Within MACE-MPA-0 (machine-learned potential), MnCoFe4O8 [F-43m] is found to have a cell volume (Z = 4) of 648.8 Å³.
Within optB86b-vdW, W3Nb2 [R-3m] is found to have a cell volume (hexagonal axes) of 248.9 Å³ and a number of formula units Z of 3.
In2GaAlP4 [Cm] was studied in SOGGA11, where its cell volume equals 369.6 Å³, its number of formula units Z equals 2 and its volume per atom equals 23.10 Å³.
RuNiSi2 [P4mm] was studied in DFT-PBEsol, where its cell volume equals 48.66 Å³ and its number of atoms in the cell equals 4.
CuAgIn2Te4 [I-4] was studied in PET-OMAD-S (machine-learned potential), where its cell volume (16 atoms) equals 502.7 Å³.
Within HSE12+SOC, CaAuAg3 [I4mm] is found to have a cell volume of 219.9 Å³ and a number of atoms in the cell of 10.
Within DFT-r2SCAN, Cs3CuO3 [P-62m] is found to have a cell volume of 173.5 Å³, a number of atoms in the cell of 7 and a volume per atom of 24.78 Å³.
Nb3MoC4 [R-3m] was studied in DFT-r2SCAN, where its cell volume (hexagonal axes) equals 264.2 Å³ and its number of atoms in the cell equals 24.
CaPb2TeO6 [Fm-3m] was studied in DFT-PBEsol, where its cell volume (40 atoms) equals 559.7 Å³.
Within DFT-PBEsol, NaAu3ZrSe4 [P-43m] is found to have a cell volume (9 atoms) of 235.0 Å³ and a volume per atom of 26.11 Å³.
Within PET-OMAD-S (machine-learned potential), Ag4Cu4ZnCd3 [Pmm2] is found to have a cell volume (12 atoms) of 192.6 Å³ and a volume per atom of 16.05 Å³.
Within DFT-r2SCAN, HfZr3Sb4 [R3] is found to have a cell volume (hexagonal axes) of 543.4 Å³ and a number of formula units Z of 3.